Calculated properties

TaMnRuSn (No. 216), at 600 kelvin; r2SCAN meta-GGA; frequency below which phonons contribute 50% of κ$_L$: 94 cm^-1; frequency below which phonons contribute 90% of κ$_L$: 199 cm^-1
LaPt$_3$In$_3$ (No. 176); r2SCAN meta-GGA; plasma frequency: 3.03 eV; root mean square (RMS) electron velocity on the Fermi surface: 3.86 ×10⁵ m/s; resistivity–mean free path product (ρλ): 23.3 ×10⁻¹⁶ Ω m²; minimum plasma energy ħω_p: 2.55 eV; plasma frequency along the direction where it is highest: 3.80 eV; best-axis ρλ: 16.4 ×10⁻¹⁶ Ω m²
Hf$_2$Nb$_7$ (No. 12); r2SCAN meta-GGA; density of states within about 0.4 eV of the Fermi energy: 1.313 states/eV per atom; ω$_{max}$(Γ) of the simulation cell: 188.2 cm^-1
Ba$_3$Ir$_4$Sn$_4$ (No. 217); r2SCAN meta-GGA; superconducting gap Δ: 0.084 meV; London penetration depth λ$_L$: 94 nm; ξ: 530 nm; phonon-enhanced Sommerfeld coefficient: 25 mJ/(K² mol of formula units); DOS at E$_F$ summed over both spin channels: 0.65 per eV per atom; ω$_p$: 2.5 eV
Cs$_2$HgSn$_3$S$_8$ (No. 19); r2SCAN+rVV10; theoretical minimum vertical gap between the valence and conduction bands: 1.99 eV; theoretical E$_g$ (with SOC): 1.98 eV; vs measured: band gap = 2.72 eV (orthorhombic)
HfGe$_2$Si$_3$N$_8$ (No. 12), substitutional Ga impurity at the Si site (Ga$_\text{Si}$) (6-fold site), 1-in-6 replacement; DFT (PBEsol); substitution energy: 2.70 eV
KYS2 (R-3m), +1% biaxial strain in the (11-20) plane; DFT (PBEsol); ε(0): 12.2
YPd$_4$Ga$_2$Al (No. 166); r2SCAN meta-GGA; mean Bader atomic volume of yttrium: 15.5 Å^3; mean Bader atomic volume of palladium: 20.7 Å^3; mean Bader atomic volume of gallium: 14.5 Å^3; mean Bader atomic volume of aluminum: 6.0 Å^3
La$_3$MgN (No. 221), temperature: 300; self-consistent phonons (a learned potential corrected by r2SCAN, on DFT's structure as the potential relaxed it when warm); SCPH lowest static phonon frequency of the superlattice at 300 K with an interatomic potential corrected to the r2SCAN level: 14 cm^-1; static-limit frequency of the lowest-lying mode that doubles the unit cell, from SCPH at 300 K with a machine-learned potential corrected to the r2SCAN level: 14 cm^-1; static frequency of the lowest Γ-point optical phonon at 300 K from SCPH with an r2SCAN-corrected potential: 62 cm^-1; SCPH anharmonicity parameter σ at T = 300 K with quantum nuclear motion, using an interatomic potential corrected to the r2SCAN level: 0.27; volume at 300 K from SCPH with an r2SCAN-corrected machine-learned potential: 28.11 A^3/atom; SCPH phonon free energy at 300 K using a machine-learned potential corrected to r2SCAN: -44.6 meV per atom
TiIrSn (No. 62), Mössbauer hyperfine parameters of 193Ir; r2SCAN meta-GGA; Ir isomer shift relative to Ir metal: -0.07 mm/s
NpOI (No. 129); r2SCAN+rVV10; E$_{hull}$: 0.0 meV per atom; cohesive energy (E$_{coh}$): 5.77 eV/atom; D$_{calc}$: 8.50 g cm⁻³; ΔE$_f$ with SOC: -2.622 eV/atom
CsPaCl$_5$ (No. 15); r2SCAN+rVV10; theoretical bandgap energy: 1.14 eV